r2SCAN run on TaCoNi4 (P6/mmm) finished: Curie temperature = 177 K, mean field temperature = 238 K, Curie Weiss temperature = 238 K, magnon bandwidth = 169 meV